* C16H20O3S [Cc]: r²SCAN+rVV10 shifted to the HSE06 gap onset of direct absorption at 1 per μm 3.72 eV, theoretical onset above band gap 0.00 eV, onset of direct absorption at 10 per μm 3.73 eV, direct absorption at 589 nm 0.00 per μm, efficiency of an ideal solar cell 0.5 μm thick by direct absorption 0.5 %
* MgV2Ga4 [I4/mmm]: r2SCAN states at the Fermi level per eV per atom of its element (V 3d) 0.37, states at the Fermi level per eV per atom of its element (Ga 4s) 0.012, states at the Fermi level per eV per atom of its element (Ga 4p) 0.095
* WZ AlAs: HSE06 theoretical least direct gap 2.55 eV [experimental value: AlAs (F-43m): smallest direct gap = 3.13 eV (Γ point)]
* CoInTeO6 [P312], at 300 K: r²SCAN+U frequency below which heat is carried in 100 nm grains (50%) 106 cm-1, frequency below which heat is carried in 100 nm grains (90%) 261 cm-1
* hexagonal CsBrClF [P63mc, no. 186]: r²SCAN+D4 (remark: doubtful: it includes the strain energy of another functional's geometry) energy of formation -1.63 eV per atom
* monoclinic UKRb2F6 [P21/c, no. 14]: r²SCAN+U shifted to the HSE06 gap refractive index at long wavelengths 1.47, electronic permittivity 2.18, refractive index at 589 nm 1.49, birefringence at long wavelengths 0.005, birefringence at 589 nm 0.005, onset of direct absorption at 1 per μm 3.50 eV
* trigonal AlAgZr [P31m, no. 157], neutral Ag self-interstitial (Ag_i), supercell of 27 atoms: HSE06 density of states within about 0.4 eV of the Fermi level 0.427 states/eV per atom
* monoclinic FeTlTe2 [P21/c, no. 14]: r²SCAN+rVV10 energy of formation -0.17 eV per atom
* triclinic Zr2TiHfO2 [P1, no. 1], under an applied pressure of 3 GPa: HSE03 density of states within about 0.4 eV of the Fermi level 0.267 states/eV per atom
* YbPt(CO3)2 [P-1]: r2SCAN field gradient Vzz (C) 2.62 ×10²¹ V/m², field gradient's asymmetry (C) 0.29
* C4H5O4NS [P-1]: r²SCAN+rVV10 field gradient Vzz (N) -8.71 ×10²¹ V/m², field gradient's asymmetry (N) 0.56, quadrupole coupling size (N) 4.30 MHz, highest NQR line (N) 3.83 MHz, field gradient Vzz (S) 6.83 ×10²¹ V/m², field gradient's asymmetry (S) 1
* AgGaSiS4 [I-4], at 600 K: r2SCAN median free path (heat carriers) 30 nm, median speed (heat carriers) 2.2 km/s, median lifetime (heat carriers) 13 ps
* tetragonal Ni15Co4V [P4/mmm, no. 123]: r2SCAN nearest neighbours (Co–Ni) 2.46 Å, nearest neighbours (Ni–Ni) 2.47 Å, nearest neighbours (V–Ni) 2.47 Å
* LiSbS2 [R-3]: r2SCAN gap slope with pressure -126 meV/GPa, theoretical gap slope with log volume 2.80 eV, theoretical least direct gap slope with log volume 1.89 eV, hydrostatic bulk modulus 22.2 GPa
* rhombohedral InB4N3As2 [R3m, no. 160]: MACE-MPA-0 (machine-learned potential) (remark: doubtful: it relaxed to a cell whose proportions differ from the given one's by over 8%) lowest optical phonon at the zone centre (negative if imaginary) 67.98 cm⁻¹
* hexagonal Zn2CuCa2P3 [P63/mmc, no. 194], Al substitutional on Zn (Al_Zn): HSE06 transition level above valence band (+1/0) 0.86 eV, transition level below conduction band (+1/0) 0.02 eV